DFT results

[PBEsol+DMFT] CuCN2 in Cmcm, No. 63: coefficient of the T-linear term in the electronic heat capacity = 4.736 mJ/(mol K²)
[PBEsol+DMFT] WTiSi2C4 in P3m1, No. 156, P3m1 configuration, 30% heteroatomic pairs: coefficient of the T-linear term in the electronic heat capacity = 4.648 mJ/(mol K²)
[PBEsol+DMFT] (10-11)-oriented IrCo surface in P-3m1, No. 164, 4.4-Å-thick slab: coefficient of the T-linear term in the electronic heat capacity = 38.14 mJ/(mol K²)
[PBEsol+DMFT] VSSe in Cm, No. 8: coefficient of the T-linear term in the electronic heat capacity = 12.789 mJ/(mol K²)
[PBEsol+DMFT] 1T-NbS2: coefficient of the T-linear term in the electronic heat capacity = 5.190 mJ/(mol K²); vs lab value: NbS2 (2H, P63/mmc): Sommerfeld coefficient = 18 mJ/(mol K²) (approximate value)
[PBEsol+DMFT] CoNi3 in P-6m2, +1.5% biaxial strain in the (0001) plane, other dimensions held: coefficient of the T-linear term in the electronic heat capacity = 76.64 mJ/(mol K²)
[PBEsol+DMFT] AuAgCo2In2 in P3m1, No. 156: coefficient of the T-linear term in the electronic heat capacity = 52.362 mJ/(mol K²)
[PBEsol+DMFT] Zr7Mo in P4/mmm: coefficient of the T-linear term in the electronic heat capacity = 29.072 mJ/(mol K²)
[PBEsol+DMFT] Zr3VC4 in Cmmm, No. 65: coefficient of the T-linear term in the electronic heat capacity = 8.064 mJ/(mol K²)
[PBEsol+DMFT] BaMoAsO6 in P-31m, No. 162: coefficient of the T-linear term in the electronic heat capacity = 25.128 mJ/(mol K²)
[PBEsol+DMFT] (10-10)-oriented Ta5Mo surface in P-3m1, No. 164, 4.0-Å-thick slab: coefficient of the T-linear term in the electronic heat capacity = 26.292 mJ/(mol K²)
[PBEsol+DMFT] NiAuIn4 in P4/mmm: coefficient of the T-linear term in the electronic heat capacity = 5.274 mJ/(mol K²)
[PBEsol+DMFT] Co2Al2Si in P-3m1, No. 164, uniaxially strained by +1% along [0001]: coefficient of the T-linear term in the electronic heat capacity = 8.790 mJ/(mol K²)
[PBEsol+DMFT] D022 VAl3, ε_biax = -1% in the (110) plane: coefficient of the T-linear term in the electronic heat capacity = 2.888 mJ/(mol K²)
[PBEsol+DMFT] HfZr2CrC4 in C2/m: coefficient of the T-linear term in the electronic heat capacity = 42.896 mJ/(mol K²)
[PBEsol+DMFT] (110)-oriented RhPtNi2 surface in P4mm, No. 99, 3.8-Å-thick slab: coefficient of the T-linear term in the electronic heat capacity = 37.836 mJ/(mol K²)
[PBEsol+DMFT] CaRhP in P4_2/mmc, No. 131: coefficient of the T-linear term in the electronic heat capacity = 4.659 mJ/(mol K²)
[PBEsol+DMFT] Zr2RuIn in P4/mmm, on the lattice of Zr2FeIn: coefficient of the T-linear term in the electronic heat capacity = 7.952 mJ/(mol K²)
[PBEsol+DMFT] VMoNi12In2 in I4/mmm: coefficient of the T-linear term in the electronic heat capacity = 33.82 mJ/(mol K²)
[PBEsol+DMFT] BaVNiP2 in I-4m2, No. 119: coefficient of the T-linear term in the electronic heat capacity = 30.610 mJ/(mol K²)
[PBEsol+DMFT] Ni2CuAl4 in I4/mmm, No. 139: coefficient of the T-linear term in the electronic heat capacity = 7.287 mJ/(mol K²)
[PBEsol+DMFT] CoInRu4 in Pm, No. 6: coefficient of the T-linear term in the electronic heat capacity = 24.582 mJ/(mol K²)
[PBEsol+DMFT] α-Ti: coefficient of the T-linear term in the electronic heat capacity = 2.687 mJ/(mol K²); vs lab value: Sommerfeld coefficient = 3.3 mJ/(mol K²) (normal state)
[PBEsol+DMFT] V3Fe2 in P4/mmm, (110) surface, 4.1 Å film: coefficient of the T-linear term in the electronic heat capacity = 18.210 mJ/(mol K²)